{"compound": "SrRh3Si2", "space_group": "P6/mmm", "method": "DFT-r2SCAN", "volume of the unit cell [Å³]": 99.96, "number of atoms in the cell": 6}
{"compound": "tetragonal Cu2 Ga1 In1 Pd4", "space_group": "I4/mmm, tetragonal", "method": "rev-vdW-DF2", "volume of the conventional unit cell [Å³]": 235.0, "number of formula units Z": 2}
{"compound": "cubic Mg1 Ra1", "space_group": "Pm3̄m, cubic", "method": "DFT-PBEsol", "unit cell volume (Z = 1) [Å³]": 85.14, "volume per atom [Å³]": 42.57}
{"compound": "monoclinic Cd2 Pb1 Sr1 Te4", "space_group": "P2/m, monoclinic", "method": "DFT-r2SCAN", "unit cell volume [Å³]": 257.4, "number of atoms in the cell": 8, "volume per atom [Å³]": 32.18}
{"compound": "cubic Li1 Os1 Si1 Ta1", "space_group": "F4̄3m, cubic", "method": "DFT-PBE", "cell volume V (16 atoms) [Å³]": 224.2}
{"compound": "monoclinic Ge1 Sc1 Te3", "space_group": "P2₁/m, monoclinic", "method": "r2SCAN+rVV10", "conventional cell volume [Å³]": 296.7, "number of atoms in the cell": 10}
{"compound": "NbReS2Se2", "space_group": "P-6m2", "method": "r2SCAN+D3(BJ)", "unit cell volume (Z = 1) [Å³]": 116.8, "volume per atom [Å³]": 19.47}
{"compound": "cubic Ca1 In2 Li1", "space_group": "F4̄3m, cubic", "method": "revPBE", "unit-cell volume (Z = 4) [Å³]": 413.2}
{"compound": "monoclinic H1 Na5 Pb1", "space_group": "C2/m, monoclinic", "method": "DFT-r2SCAN", "volume of the unit cell [Å³]": 359.1, "number of formula units Z": 2}
{"compound": "orthorhombic Bi1 Br1 Cd1 O2", "space_group": "Cmcm, orthorhombic", "method": "DFT-r2SCAN", "unit cell volume [Å³]": 388.8, "number of atoms in the cell": 20, "volume per atom [Å³]": 19.44}
{"compound": "orthorhombic As1 Nb3 P2", "space_group": "Imm2, orthorhombic", "method": "PET-OMat-S (machine-learned potential)", "cell volume (Z = 4) [Å³]": 401.6}
{"compound": "trigonal Al2 Ce1 Ge2", "space_group": "P3̄m1, trigonal", "method": "DFT-r2SCAN", "unit cell volume (Z = 1) [Å³]": 110.1, "volume per atom [Å³]": 22.01}
{"compound": "tetragonal Mo2 Ta5", "space_group": "I4/mmm, tetragonal", "method": "MACE-MPA-0 (machine-learned potential)", "unit-cell volume [Å³]": 244.6, "number of formula units Z": 2}
{"compound": "tetragonal Ba1 Ca1 O6 Ti2", "space_group": "P4/mmm, tetragonal", "method": "DFT-PBE", "cell volume [Å³]": 123.2, "number of formula units Z": 1, "volume per atom [Å³]": 12.32}
{"compound": "tetragonal Ge1 S2", "space_group": "P4₂/mnm, tetragonal", "method": "DFT (LDA)", "volume of the conventional unit cell (6 atoms) [Å³]": 117.6}
{"compound": "orthorhombic N2 Ta1 Ti3", "space_group": "Cmcm, orthorhombic", "method": "DFT-r2SCAN", "unit cell volume [Å³]": 301.7, "number of formula units Z": 4}